Computed values

ZnMoN2 (P63mc, #186), electrons
functional: r2SCAN with spin–orbit coupling
remark: The undoped crystal's own electrons and holes change the coefficient by 10 μV/K or more up to 10¹⁹ per cm³ at 300 K, up to 10²⁰ at 600 K and up to 10²⁰ at 900 K, and the second set's often at heavier doping and lower temperature too. Those values hang on the gap, and on giving electrons and holes the same relaxation time. r2SCAN usually makes a gap too narrow. HSE06 gives these bands a gap of 0.53 eV
peak τ-scaled power factor σS²/τ at 300 K: 17 ×10¹⁰ W/(m K² s)
peak τ-scaled power factor σS²/τ at 600 K: 52 ×10¹⁰ W/(m K² s)
peak τ-scaled power factor σS²/τ at 900 K: 91 ×10¹⁰ W/(m K² s)

MgScGaO4 (Imma, #74), antisite Mg on the Sc sublattice
functional: r2SCAN with HSE06 band edges
remark: further charges may be stable
ZPL of the conduction-band-to-defect transition (initial charge state 0): 3.49 eV
lattice reorganization energy λ (e⁻ capture, initial q = 0): 1.28 eV
⟨ħω⟩ (e⁻ capture, initial q = 0): 55 meV
lower bound to the Huang-Rhys S factor for electron capture at a centre in charge state 0: 23.2
classical electron capture barrier for charge state 0: 0.95 eV
peak photon energy emitted if electron capture by the 0 charge state is radiative: 2.21 eV

half-Heusler TiPtGe, -1.5% biaxial strain in the (110) plane
functional: evGW0@r2SCAN
calculated bandgap: 1.33 eV

LaMgBi2 (P4/nmm)
functional: r2SCAN+rVV10
real permittivity ε′ at 633 nm: 9.8
imaginary part of the dielectric function at 633 nm: 12

AgNbO3/KNb0.5Sb0.5O3 on SrTiO3(001)
functional: a dielectric-dependent hybrid with spin–orbit coupling
remark: this method failed a lab check: barrier for electrons
conduction band offset Ec(KNb0.5Sb0.5O3) − Ec(AgNbO3): 1.393 eV

CsKTeSe (P3m1, #156), +2.4% uniaxial strain along [11-20]
functional: DFT-HSE06
atomic volume: 45.6 Å³/atom

ScCu2Si2 (I4/mmm), (103) surface, ending in Cu over Si
functional: DFT-r2SCAN
surface formation energy: 1.42 J/m2

ScAsSe3 (P21/m, #11)
functional: DFT (LDA)
atomic volume: 23.1 Å³/atom

K3Fe2Se4 (Pnma, #62), at 300 K
functional: r2SCAN+rVV10
lattice thermal conductivity κL of an individual 100 nm crystallite along the a axis: 0.52 W/(m·K)
intragranular κ_lat along the b axis (grain size 100 nm): 0.78 W/(m·K)
lattice thermal conductivity κL of an individual 100 nm crystallite along the c axis: 0.52 W/(m·K)

HfPoSe4 (P2/m)
functional: rVV10
hole effective mass (harmonic mean over directions): 0.325 mₑ

CaTaN2 (R-3m, #166)
functional: r2SCAN with the coupling to phonons
Sommerfeld constant γ from r2SCAN: 6.35 mJ/(mol K²)

Li5NBr2 (Immm), electrons
functional: HSE06 with spin–orbit coupling
thermoelectric power (TEP) at 900 K with doping of 1e+18 per cubic centimetre: -512 μV K⁻¹
thermoelectric power (TEP) at 900 K with doping of 1e+19 per cubic centimetre: -316 μV K⁻¹
thermoelectric power (TEP) at 900 K with doping of 1e+20 per cubic centimetre: -142 μV K⁻¹